Q: What does r2SCAN+rVV10 with HSE06 band edges give for the H interstitial (H_{i}) in P2TeS6 (R3) (in the growth limit that most favours this defect) (remark: further charges may be stable)?
A: The defect formation energy E^f for a mid-gap Fermi level is 1.03 eV.